Calculated properties

r²SCAN-L gives BaMgAu$_{2}$Zn (#119) a cell volume of 242.6 Å³, a number of atoms in the cell of 10 and a volume per atom of 24.26 Å³.
r2SCAN gives Sr$_{3}$Mo$_{2}$O$_{9}$ (#167) a cell volume V (hexagonal axes) of 1109 Å³ and a number of formula units Z of 6.
PBEsol+U gives TlVO3 (R-3) a conventional cell volume (hexagonal axes, 30 atoms) of 675.0 Å³.
r²SCAN+D3(BJ) gives cubic boron arsenide (#216) a unit-cell volume (8 atoms) of 108.3 Å³ and a volume per atom of 13.53 Å³.
r²SCAN+rVV10 predicts that C$_{3}$H$_{16}$N$_{2}$O$_{8}$P$_{2}$ (#15) has a volume of the unit cell of 964.7 Å³, a number of atoms in the cell of 124 and a volume per atom of 7.780 Å³.
r²SCAN+D4 predicts that boron nitride (#187) has a cell volume of 35.60 Å³ and a number of formula units Z of 2.
r2SCAN gives Sc$_{2}$PtCd (#225) a unit cell volume (Z = 4) of 309.6 Å³ and a volume per atom of 19.35 Å³.
HSE06+D3 predicts that BaPb3O4 (Pm) has a unit-cell volume of 156.2 Å³ and a number of atoms in the cell of 8.
r2SCAN predicts that Na3Fe2CuAs3 (Cmme) has a unit cell volume (36 atoms) of 676.4 Å³ and a volume per atom of 18.79 Å³.
SCAN gives antiperovskite Sr3NSb (Pm-3m) a cell volume (5 atoms) of 139.6 Å³.
LDA predicts that Au (Fm-3m) has a volume of the unit cell of 67.30 Å³, a number of atoms in the cell of 4 and a volume per atom of 16.82 Å³.
PET-OMAD-S (machine-learned potential) gives tungsten triselenide (#129) a unit cell volume (Z = 2) of 258.8 Å³.
PBEsol gives HfZrGe$_{2}$O$_{8}$ (#115) a cell volume (12 atoms) of 148.2 Å³ and a volume per atom of 12.35 Å³.
r2SCAN gives Rb$_{3}$ScAs$_{2}$ (#72) a unit cell volume of 893.0 Å³ and a number of atoms in the cell of 24.
LAK predicts that neodymium ditelluride (#129) has a volume of the conventional unit cell (Z = 2) of 196.3 Å³ and a volume per atom of 32.72 Å³.
PET-MAD-S 1.6 (machine-learned potential) predicts that Hf3Zr3CN5 (P31m) has a unit-cell volume of 143.2 Å³, a number of atoms in the cell of 12 and a volume per atom of 11.93 Å³.